double perovskite Ca2ScOsO6
functional: r²SCAN and HSE06
band center of the strongest IR absorption: 551 cm-1
highest infrared intensity among the vibrational modes: 1783 km/mol
summed IR intensity ΣI_IR: 12706 km/mol
highest longitudinal-optic (LO) polar mode frequency: 772 cm-1